| compound | symmetry | case | method | remark | result | expt. |
|---|---|---|---|---|---|---|
| As3MoNi2 | P-6m2, No. 187 | - | r²SCAN | - | ΔHf -0.30 eV atom⁻¹ | - |
| sodium barium orthovanadate | P-3m1, No. 164 | - | r2SCAN+U | - | magnetic moment 0.00 μB/atom | - |
| K2Sc2GeSe5 | R3m | - | r2SCAN+rVV10 | - | volume 25.2 Å³ per atom | - |
| Li3AgMoO5 | Cc | - | r2SCAN+rVV10 | - | ρ_calc 4.88 g cm⁻³; signed distance to the hull of all other phases (positive above) 93 meV atom⁻¹; atomisation energy per atom 4.73 eV atom⁻¹ | - |
| wurtzite ZnO | P63mc | - | r2SCAN+D3(BJ) | doubtful: it includes the strain energy of another functional's geometry | ΔHf -1.64 eV atom⁻¹ | formation enthalpy = -350 kJ/mol (wurtzite, 300 K) |
| F6InSb | R-3, No. 148 | - | r²SCAN | - | high-frequency dielectric constant 2.70; minimum optical phonon frequency at q = 0 87 cm^-1; frequency of the highest optical mode at the Γ point (LO–TO splitting included) 539 cm^-1; average frequency ω_avg of the polar lattice vibrations 165 cm^-1 | - |
| AgAtTe | P41, No. 76 | - | r²SCAN | - | ρ_calc 6.77 g cm⁻³ | - |
| Ag2F6Ni | P21/c, No. 14 | - | a test of r2SCAN's magnetic order (no splitting calculated) | - | mean altermagnetic spin-splitting energy calculated with the HSE06 hybrid functional 0.000 eV | - |
| AsB5V3 | P-3m1, No. 164 | - | r²SCAN | the magnetic order is undecided | maximum on-site magnetic moment 0.28 Bohr magnetons; magnetic polarization J 0.04 T; unsigned degree of spin polarisation at EF 10 %; energy by which FM order is favored over the best competing order 0.5 meV per magnetic atom | - |
| GeMg2Se4 | I-42m, No. 121 | - | r2SCAN+rVV10 | - | magnetic moment 0.00 μB/atom | - |
| MoSbTa | P4/nmm, No. 129 | - | r²SCAN | - | volume 20.2 Å³ per atom | - |
| CuK2Sb | Cmcm, No. 63 | (001) plane strained biaxially by -1% | PBEsol | - | harmonic mean of the directional hole effective masses 1.285 mₑ | - |